Co7Ag (Cm, no. 8); GGA-PBEsol (remark: another spin order may be lower); magnetic moment per formula unit 11.30 μB